DFT-PBEsol gives MnCoBi3 in Cmmm a magnetic moment per atom of 0.8 μB/atom.
HSE06 with spin-orbit coupling gives Cs3Ag3As2 in R-3m a calculated Eg of 1.9 eV.
DFT-r2SCAN predicts that CrMn2AsN in I-42m has a B0 of 87 GPa.
DFT-r2SCAN gives NaMg3Al6Si6O18(BO3)3(OH)4 in R3m a modulus of elasticity in shear of 81.3 GPa, a tensile modulus of 201 GPa, a Poisson's coefficient ν of 0.24, a ρ_calc of 3.01 g/cm³, an inverse volume compressibility of 120 GPa and an elastic anisotropy index Aᵁ of 0.67. When NaMg3Al6Si6O18(BO3)3(OH)4 (R3m) is measured, the density is 3.004 g/cm³ (dravite (tourmaline), 298 K, X-ray diffraction).
r2SCAN + spin-orbit coupling predicts that Cu3FeS4 in I-42m has a magnetization due to electron spin of 0.25 T.
r2SCAN with HSE06 band edges predicts that CoPt/Al2O3 (remark: a learned potential made the glass; doubtful) has a barrier height ΦBp of 3.366 eV.
the Boltzmann equation for a metal (on r2SCAN's electron-phonon coupling, with PBEsol's spin-orbit correction) gives Ba8Rh2Pt in C2/m a r2SCAN electron mean free path at 300 K, including any spin-orbit correction of 6.4 nm, a phonon-limited electrical resistivity at 300 K of 77.23 μΩ-cm, a ρ(300 K) for 8 nm × 8 nm wire (r2SCAN, SOC-corrected where applicable) of 133.8 μΩ-cm, a r2SCAN Drude scattering time τ of electrons at 300 K, including any SOC correction of 18.5 fs, a ρ_max/ρ_min over directions (r2SCAN, SOC-corrected where applicable) of 1.57 and a lowest principal value of ρe-ph at 300 K from r2SCAN with any correction for spin-orbit interaction of 59.07 μΩ-cm.
HSE06 + spin-orbit coupling predicts that Rb3Au7 in Cmmm has an intrinsic σ/τ at 300 K of 200 ×10¹⁸ per Ω m s, an intrinsic σ/τ at 600 K of 200 ×10¹⁸ per Ω m s and an intrinsic σ/τ at 900 K of 200 ×10¹⁸ per Ω m s.
DFT-HSE06 predicts that C3H9NOSi in P2_1/c has a calculated minimum direct energy gap of 5.86 eV and a calculated Eg (with SOC) of 5.83 eV.
DFT-r2SCAN gives BaMgPd2Ga2 in P-3m1 an ε1 at 633 nm of -3.5 and an imaginary part of the dielectric function at 633 nm of 16.
DFT-r2SCAN gives Y2PdIn in P4/mmm a volume per atom of 24 A^3/atom.
DFT-r2SCAN gives HfRhCu2 in I4/mmm a zz component of the Hf electric-field-gradient tensor in its principal axis system of 5.42 ×10²¹ V/m², an asymmetry parameter of the electric field gradient at Hf of 0.00, a Hf NQCC (absolute value) of 442 MHz, a highest ν_NQR(Hf) of 94.7 MHz, a zz component of the Rh electric-field-gradient tensor in its principal axis system of -16.1 ×10²¹ V/m² and an asymmetry parameter of the electric field gradient at Rh of 0.00.
DFT-r2SCAN gives AgV3O8 in P2_1/m an elastic constant C11 of 48.4 GPa, an elastic constant C12 of 26.2 GPa, an elastic constant C13 of 42.9 GPa, an elastic constant C22 of 206 GPa, an elastic constant C23 of 74.8 GPa and an elastic constant C33 of 147 GPa.
r2SCAN+rVV10 gives Ho2GeI2 in R-3m a Bader volume averaged over Ho sites of 17.2 Å^3, a Bader volume averaged over Ge sites of 33.5 Å^3 and a Bader volume averaged over I sites of 45.3 Å^3.
r2SCAN+rVV10 predicts that Fr4AlSbCl12 in P4/mmm has a minimum aluminum–chlorine bond distance d_min of 2.35 Å, a minimum antimony–chlorine bond distance d_min of 2.40 Å and a minimum francium–chlorine bond distance d_min of 3.52 Å.
r2SCAN+rVV10 predicts that a face-centered cubic Pd(100)/cubic MgTe2(100) junction (remark: this method failed a lab check: work of separation) has an interface separation energy of 2.03 J/m².
r2SCAN+rVV10 gives NaAgSnSe3 in P21/m an avg. Bader charge (Na) of 0.85 e, an avg. Bader charge (Ag) of 0.32 e, an avg. Bader charge (Sn) of 1.36 e and an avg. Bader charge (Se) of -0.84 e.
DFT-r2SCAN gives Ba3Pt4Zn2In2 in P-3m1 a density of states at the Fermi energy of 0.35 per eV per atom.
DFT-HSE06 predicts that Ti3Co2Ga3 in P-62m has a calculated Eg of 0.0 eV.
RS-DDH predicts that tantalum-site tungsten (WTa) in Bi3TaO7 in C222_1 (substitution level 1/4) has a calculated max. energy gap near EF of 1.871 eV, a calculated E_gap (HOMO-LUMO) of 1.347 eV and a net spin magnetization integrated over the cell of 1 μB.
DFT-r2SCAN gives Sr3Y2Sb4 in C2/c (spin-paired calculation) a ρ_calc of 5.26 g/cm³ and an energy of cohesion of 3.95 eV/atom.
r2SCAN+rVV10 predicts that Ba4AsSe3 in I4/mmm has a density of states at the Fermi energy of 0.27 per eV per atom.
DFT-PBEsol gives SnGe2SSeTe in Cm a maximum phonon frequency at Γ (simulation cell) of 241.2 cm⁻¹ and a mixing enthalpy with respect to Cm Ge3SSeTe and Cm Sn3SSeTe of 13.91 meV atom⁻¹.
r2SCAN+rVV10 gives TlInBrCl in R3m a Bader volume averaged over Tl sites of 32.5 Å^3, a Bader volume averaged over In sites of 30.3 Å^3, a Bader volume averaged over Br sites of 37.4 Å^3 and a Bader volume averaged over Cl sites of 32.7 Å^3.